When a (021)-oriented surface of TlFe2Se2 [Cmcm, no. 63] (outermost layer half a plane of Fe, subsurface Se, from the bulk band edges) is calculated with r²SCAN, the surface electron affinity is 3.43 eV.
When a (110)-oriented surface of Pb4SnSSe4 [C2/m, no. 12] (8.1 Å slab) is calculated with HSE, the surface electron affinity is 3.43 eV.
When a (110)-oriented surface of ordered CuGaTe1.5S0.5 [C2, no. 5] (outermost layer Te, subsurface Ga, from the bulk band edges) is calculated with r²SCAN+rVV10, the surface electron affinity is 4.06 eV.
We ran HSE on a (110)-oriented surface of In2GeSe4 [C2/m, no. 12] (outermost layer half a plane of Ge, subsurface Se, from the bulk band edges) and found that its surface electron affinity is 4.57 eV.
When a (130)-oriented surface of SrSnGeO5 [C2/c, no. 15] (outermost layer 2 O, subsurface O, from the bulk band edges) is calculated with HSE, the surface electron affinity is 3.90 eV.
When a (11-20)-oriented surface of YAlCO [R-3m, no. 166] (5.2 Å slab) is calculated with HSEsol, the surface electron affinity is 2.63 eV.
We ran HSE on a (001)-oriented surface of Ca3Ti2O7 [I4/mmm, no. 139] (outermost layer CaO, subsurface TiO2, from the bulk band edges) and found that its surface electron affinity is 1.96 eV.
When a (110)-oriented surface of Fr2PdH6 [Fm-3m, no. 225] (6.4 Å slab) is calculated with HSE, the surface electron affinity is 1.03 eV.
When a (301)-oriented surface of BiMg2VO6 [Pnma, no. 62] (outermost layer half a plane of O, subsurface half a plane of O and Mg, from the bulk band edges) is calculated with r²SCAN, the surface electron affinity is 3.01 eV.
We ran r²SCAN on a (010)-oriented surface of strontium tetraborate (SrB4O7) [Pmn21, no. 31] (outermost layer 2 O, subsurface 2 B and SrO, from the bulk band edges) and found that its surface electron affinity is -1.02 eV.
When a (100)-oriented surface of TaVO4 [I41md, no. 109] (outermost layer O, subsurface TaVO2, from the bulk band edges) is calculated with HSE, the surface electron affinity is 4.36 eV.
We ran HSE on a (010)-oriented surface of CuScSnSeS2 [Cmcm, no. 63] (outermost layer Sn, subsurface 2 S, from the bulk band edges) and found that its surface electron affinity is 3.49 eV.
When a (11-1)-oriented surface of AgAlSeS [Cc, no. 9] (outermost layer Ag, subsurface S, from the bulk band edges) is calculated with HSE, the surface electron affinity is 3.59 eV.
We ran r²SCAN on the (100) surface of AuInTe2 [P21] (20.5 Å film) and found that its surface electron affinity is 4.68 eV.
We ran r²SCAN on a (11-20)-oriented surface of ordered Cd0.2Hg0.4Zn0.4S [R3m, no. 160] (8.0 Å slab) and found that its surface electron affinity is 4.40 eV.
When a (001)-oriented surface of Sr2GdRuO6 [P21/c, no. 14] (outermost layer O, subsurface 2 Sr, from the bulk band edges) is calculated with HSE, the surface electron affinity is 2.25 eV.
When a (001)-oriented surface of ordered ZnTe0.2Se0.8 [I-4m2, no. 119] (outermost layer half a plane of Zn, subsurface Te, from the bulk band edges) is calculated with r²SCAN, the surface electron affinity is 3.63 eV.
When a sheet of ThOI2 [R3m] (1 layer) is calculated with r²SCAN+D3(BJ)-ATM, the surface electron affinity is 4.07 eV.
We ran SCAN on a (100)-oriented surface of ordered AlAs0.6Sb0.4 [Imm2, no. 44] (8.3 Å slab) and found that its surface electron affinity is 4.12 eV.
When a (001)-oriented surface of Sc3WO7 [C2221, no. 20] (outermost layer Sc2O3, subsurface 2 O, from the bulk band edges) is calculated with r²SCAN+U, the surface electron affinity is 2.22 eV.
We ran r²SCAN+rVV10 on a (011)-oriented surface of RbBaPS4 [Pnma, no. 62] (outermost layer Rb, subsurface S, from the bulk band edges) and found that its surface electron affinity is 2.16 eV.
When the (001) surface of Li2SnF6 [P42/mnm] (ending in LiF2 over SnF2, from the bulk band edges) is calculated with HSE, the surface electron affinity is 2.57 eV.
We ran WC on a (010)-oriented surface of BiAs3Se6 [P21/m, no. 11] (7.7 Å slab) and found that its surface electron affinity is 4.43 eV.
When a (100)-oriented surface of cotunnite (lead chloride) [Pnma, no. 62] (outermost layer Cl, subsurface Pb and Cl, from the bulk band edges) is calculated with HSE, the surface electron affinity is 3.16 eV.